First-principles data

Zr₅MoRh₄ [P4/mmm] by DFT (r2SCAN) → absorption cross section per unit volume of a small sphere in water from 400 to 700 nm 15 μm²/μm³, absorption cross section per unit volume of a small sphere in water from 700 to 1350 nm 5.0 μm²/μm³
Au5Bi6 [C2/m] by r²SCAN+rVV10 → absorption cross section per unit volume of a small sphere in water from 400 to 700 nm 10 μm²/μm³, absorption cross section per unit volume of a small sphere in water from 700 to 1350 nm 2.6 μm²/μm³
Ni₃Cu₂Si₂ [R3̄m] by DFT (r2SCAN) → absorption cross section per unit volume of a small sphere in water from 400 to 700 nm 22 μm²/μm³, absorption cross section per unit volume of a small sphere in water from 700 to 1350 nm 5.7 μm²/μm³
La₂Au₃Zn₄Ge [P4̄m2] by DFT (r2SCAN) → absorption cross section per unit volume of a small sphere in water from 400 to 700 nm 21 μm²/μm³, absorption cross section per unit volume of a small sphere in water from 700 to 1350 nm 4.7 μm²/μm³